First-principles data

titanium containing dissolved silicon by DFT (r2SCAN) -> slope of the stacking-fault energy -26.252 mJ/m² per at.%, stacking-fault energy of the pure metal 349.498 mJ/m², volume added per dissolved atom -7.169 Å³